First-principles data

We ran DFT-r2SCAN on BaMg3Ag (space group P63/mmc) and found that its resistivity times mean free path along worst axis is 18.2 ×10⁻¹⁶ Ω m².
When Pm-3m RuAl(110) on I4/mcm Fe2B(101) is calculated with r2SCAN+rVV10, the work of separation is 4.42 J/m², the shortest distance across is 2.13 Å and the contact potential is 0.63 eV.
We ran r2SCAN+rVV10 with HSE06 band edges on F on S's site in HgCd2S3 (space group Cc) (site 4a at 0.37 0.42 0.12, in the growth that favours it most) and found that its formation energy with Fermi level in mid gap is 0.59 eV.
When Sc2TiPd9 (space group P4/mmm) is calculated with DFT-r2SCAN (remark: metallic, and in good metals electrons carry most of the heat), the bulk over shear modulus is 2.36, the longitudinal sound speed is 5.20 km/s, the transverse sound speed is 2.71 km/s, the mean sound speed is 3.03 km/s, the Debye temperature is 363 K and the minimum lattice thermal conductivity is 0.96 W/(m K).
We ran r2SCAN+rVV10 on EuK₄P₂S₈ (space group Ibam) and found that its energy of formation is -1.27 eV/atom.
When YCuZrS4 (space group Imma) (at 300 K) is calculated with DFT-r2SCAN, the lattice thermal conductivity (a) is 3.4 W/(m K), the lattice thermal conductivity (b) is 2.6 W/(m K) and the lattice thermal conductivity (c) is 2.7 W/(m K).
When GaZnEu₂ (space group Fm3̄m) is calculated with DFT-r2SCAN, the wavelength (dip in reflectance) is 680 nm and the reflectance (dip in reflectance) is 50 %.
When orthorhombic perovskite calcium zirconium sulfide is calculated with DFT-r2SCAN, the field gradient Vzz (Ca) is -1.89 ×10²¹ V/m², the field gradient's asymmetry (Ca) is 0.65, the quadrupole coupling size (Ca) is 1.86 MHz, the highest NQR line (Ca) is 0.381 MHz, the field gradient Vzz (Zr) is 1.88 ×10²¹ V/m² and the field gradient's asymmetry (Zr) is 0.77.
When PdCs₃Cl₇ (space group P4/mbm) is calculated with r2SCAN+rVV10, the energy above hull is 34 meV/atom, the cohesive energy is 3.10 eV/atom and the density is 3.66 g/cm³.
We ran DFT-r2SCAN on LaCaPS (space group R3m) and found that its highest zone-centre vibration of the computed cell is 277.4 cm⁻¹.
We ran DFT-r2SCAN on the Ga₂Ir₄FeMg(101) surface (space group P4/mmm) (outermost layer 2 Ir, subsurface 2 Ga) and found that its work function is 4.89 eV.
When Zn₂PdCa₈ (space group C2/m) is calculated with DFT-r2SCAN, the plasma frequency is 2.71 eV, the rms Fermi velocity is 2.87 ×10⁵ m/s, the resistivity times mean free path is 21.4 ×10⁻¹⁶ Ω m², the lowest plasma frequency is 2.52 eV, the highest plasma frequency is 2.88 eV and the resistivity times mean free path along best axis is 18.3 ×10⁻¹⁶ Ω m².